CoAlO<sub>3</sub> (space group R-3) / r2SCAN+U / in-plane (ab) hole effective mass: 4.2 m_e / m*<sub>h</sub>,∥c: 6.8 m_e
BaAgAuSe<sub>2</sub> (space group Cmme) / r2SCAN+rVV10 / a-axis hole effective mass: 0.22 m_e / hole effective mass along [010]: 0.33 m_e / m*<sub>h</sub>,∥c: 1.6 m_e
PbAc<sub>2</sub>CoO<sub>6</sub> (space group P2<sub>1</sub>/c) / r2SCAN+U / hole effective mass perpendicular to the ab plane: 0.78 m_e / hole effective mass along [010]: 1.4 m_e / a-axis hole effective mass: 1.5 m_e
CaZn<sub>2</sub>Br<sub>6</sub>·6H<sub>2</sub>O (space group C2/m) / r2SCAN+rVV10 / m*<sub>h</sub>,∥c: 1.1 m_e / effective hole mass m<sub>h</sub> along the reciprocal axis a*: 6.9 m_e / hole effective mass along [010]: 12 m_e